First-principles data

1. RhRuTiSc in P4mm, No. 99: DFT-r2SCAN unit cell volume 61.92 Å³, number of atoms in the cell 4
2. Ba$_{2}$F$_{5}$ in Ibam, No. 72: PET-MAD-S 1.6 (machine-learned potential) unit cell volume 473.7 Å³, number of formula units Z 4
3. InGaS2Te in Cc: SCAN+rVV10 unit cell volume (20 atoms) 556.0 Å³
4. MnP-type nickel monosilicide: DFT-PBE unit cell volume 97.71 Å³, number of formula units Z 4, volume per atom 12.21 Å³